Simulation summary

When Sb on Te's site in SnTe3O8 (Ia-3) (in the growth that favours it most) is calculated with r2SCAN with HSE06 band edges, the E_form (E_F at midgap) is 0.85 eV.
When triclinic RbScC2S2O4 (No. 2) is calculated with PBEsol, the V/N is 17.9 Å³ per atom.
When the (311) half-Heusler ErPtSb surface (outermost layer Pt, subsurface Sb, from the bulk band edges) is calculated with HSE06 (remark: 4f levels left out), the conduction band minimum below the vacuum level is 3.78 eV.
When monoclinic WGeAs (No. 12) is calculated with r²SCAN, the elastic constant C11 is 383 GPa, the elastic constant C12 is 81.7 GPa, the elastic constant C13 is 76.9 GPa, the elastic constant C22 is 246 GPa, the elastic constant C23 is 115 GPa and the elastic constant C33 is 315 GPa.